{"formula": "FeTaB glass (atomic ratio Fe:Ta:B = 78:9:13)", "xc": "r2SCAN", "remark": "a learned potential made the glass", "density [g/cm^3]": 8.74}
{"formula": "Mg2RhIr5B2", "sg": "P4/mbm", "xc": "r2SCAN", "plasma frequency [eV]": 3.93, "RMS Fermi velocity [×10⁵ m/s]": 3.84, "ρ·λ [×10⁻¹⁶ Ω m²]": 14.7, "smallest intraband plasma frequency [eV]": 2.66, "largest intraband plasma frequency [eV]": 5.69, "resistivity scaling figure of merit ρλ for the best axis [×10⁻¹⁶ Ω m²]": 7.50}
{"formula": "MgP4 (magnesium tetraphosphide)", "sg": "P21/c", "case": "silicon atom occupying a phosphorus lattice site, site 4e at 0.4 0.61 0.1, in the growth that favours it most", "xc": "r2SCAN with HSE06 band edges", "defect formation energy of the 0 charge state for EF at the valence band edge [eV]": 1.52, "defect formation energy of the -1 charge state for EF at the valence band edge [eV]": 1.62}
{"formula": "Sr2BaO3", "sg": "Immm", "case": "barium vacancy", "xc": "r2SCAN with HSE06 band edges", "zero-phonon line for electron capture in charge state -1 [eV]": 2.97, "reorganisation energy λ for electron capture by a centre of charge -1 [eV]": 0.76, "avg. phonon energy (e⁻ capture at q = -1) [meV]": 38, "Huang–Rhys factor (lower bound) for electron capture in the -1 charge state": 20.1, "classical barrier for electron capture by multiphonon emission at a center of charge -1 [eV]": 1.62, "PL band maximum ħω_max for radiative capture of a CBM electron in charge state -1 [eV]": 2.21}
{"formula": "brannerite-type MnV2O6", "sg": "C2/m", "case": "at 300 K", "xc": "r2SCAN+U", "median velocity of phonons carrying heat along the best-conducting direction [km s⁻¹]": 2.8, "median lifetime of heat-carrying phonons along the direction of highest thermal conductivity [ps]": 1.2}
{"formula": "CoGeSi", "sg": "F-43m", "xc": "r2SCAN+rVV10", "formation energy per atom [eV/atom]": -0.19}
{"formula": "C24H24O2S6", "sg": "P-1", "xc": "r2SCAN+rVV10", "E_hull [meV atom⁻¹]": 155, "energy of cohesion [eV/atom]": 4.81, "density [g/cm^3]": 1.52}
{"formula": "AlFe8Ta2Ti", "sg": "P3m1", "xc": "r2SCAN", "elastic shear modulus [GPa]": 102, "elastic modulus (E) [GPa]": 254}
{"formula": "AgGaSnSe4", "sg": "I-4", "xc": "r2SCAN and r2SCAN+rVV10", "remark": "signs depend on the cell's orientation", "Pockels tensor component r41 (electronic part) [pm/V]": -3.86, "Pockels tensor component r63 (electronic part) [pm/V]": -3.91, "Pockels tensor component r51 (electronic part) [pm/V]": 0.35, "Pockels tensor component r13 (electronic part) [pm/V]": 0.35}
{"formula": "CoAs2O6", "sg": "P-31m", "xc": "r2SCAN+U", "mean local plus induced spin moment per Co atom [μ_B]": 3}
{"formula": "Ta3Nb4Zn", "sg": "P4/mmm", "xc": "r2SCAN", "main component Vzz of the EFG tensor at Zn [×10²¹ V/m²]": -0.28, "asymmetry parameter η of the Zn EFG tensor": 0.00, "magnitude of e²qQ/h at the Zn site [MHz]": 0.828, "highest zero-field quadrupole resonance frequency of the Zn nuclei [MHz]": 0.248}
{"formula": "Cd3Nb", "sg": "Pm-3m", "xc": "AM05", "computed band-gap energy [eV]": 0.00}
{"formula": "Zn5Au4Ag2", "sg": "P2/m", "xc": "r2SCAN", "Im ε_inter at ħω = 0.5 eV": 109, "Im ε_inter at ħω = 0.75 eV": 82, "Im ε_inter at ħω = 1 eV": 51, "Im ε_inter at ħω = 1.25 eV": 33, "Im ε_inter at ħω = 1.5 eV": 29, "Im ε_inter at ħω = 2 eV": 15}
{"formula": "IrY3O6(21-34) slab", "sg": "R-3", "case": "top layer YO2, then YIrO2", "xc": "r2SCAN", "surface energy per unit area [J/m^2]": 1.42}
{"formula": "Rb4Tc6S13", "sg": "C2/c", "xc": "r2SCAN", "mean Bader atomic volume of rubidium [Å^3]": 28.6, "mean Bader atomic volume of technetium [Å^3]": 12.7, "mean Bader atomic volume of sulfur [Å^3]": 28.0}
{"formula": "Co2Sr3O6", "sg": "C2/m", "xc": "HSE06", "size of the largest magnetic moment inside any cobalt atomic sphere [μ_B]": 2.90, "size of the largest magnetic moment inside any oxygen atomic sphere [μ_B]": 0.22}
{"formula": "BiYS3", "sg": "P21/m", "xc": "r2SCAN+rVV10", "E_exfol [meV/Å²]": 16.6, "E_exfol/atom [meV atom⁻¹]": 47, "ionisation energy I of the free-standing layer [eV]": 6.66}
{"formula": "Th2Se5", "sg": "Pbcn", "case": "arsenic atom occupying a selenium lattice site, site 8d at 0.13 0.39 0.12", "xc": "HSE06", "(0/-) CTL above the VBM [eV]": 0.00, "(0/-) CTL below the CBM [eV]": 1.36}
{"formula": "Zr2AuS4", "sg": "Fd-3m", "xc": "r2SCAN", "elastic tensor component C11 [GPa]": 115, "elastic tensor component C12 [GPa]": 80.3, "elastic tensor component C44 [GPa]": 22.9}
{"formula": "Ta2Ca4O9", "sg": "P21/c", "case": "fluorine atom occupying an oxygen lattice site, site 4e at 0.2 0.7 0.63", "xc": "r2SCAN with HSE06 band edges", "remark": "further charges may be stable", "zero-phonon line energy E_ZPL for capture of a hole by the defect with charge 0 [eV]": 4.83, "dFC (hole capture, initial charge state 0) [eV]": 1.07, "average phonon energy for hole capture in charge state 0 [meV]": 80, "lower bound on the Huang–Rhys factor S for hole capture in charge state 0": 13.4, "ΔEb (classical, nonradiative hole capture, q = 0) [eV]": 3.32, "luminescence peak if a centre of charge 0 captures a hole radiatively [eV]": 3.77}
{"formula": "In2RuMg6", "sg": "P-62m", "xc": "MACE-MPA-0 (machine-learned potential)", "minimum optical phonon frequency ω_min at the Γ point (imaginary modes negative) [cm-1]": 38.24}
{"formula": "GaPtSr2N", "sg": "P21/m", "xc": "r2SCAN", "main component Vzz of the EFG tensor at Ga [×10²¹ V/m²]": 15.2, "asymmetry parameter η of the Ga EFG tensor": 0.85, "magnitude of e²qQ/h at the Ga site [MHz]": 62.8, "highest zero-field quadrupole resonance frequency of the Ga nuclei [MHz]": 34.9, "main component Vzz of the EFG tensor at N [×10²¹ V/m²]": 2.19, "asymmetry parameter η of the N EFG tensor": 0.20}
{"formula": "EuBa2Cl7", "sg": "P21/c", "xc": "r2SCAN+rVV10", "hydrostatic pressure coefficient of the energy gap [meV/GPa]": 7.2, "computed slope of Eg versus the natural logarithm of volume [eV]": -0.23, "computed slope of the minimum direct gap vs. ln(V/V0) [eV]": -0.32, "volume scaling exponent of the magnetic moment": 0.05, "hydrostatic bulk modulus [GPa]": 32.6}
{"formula": "Be13Pd2LiB2(20-21) slab", "sg": "P-6m2", "xc": "r2SCAN", "surface energy per unit area [J/m^2]": 1.90}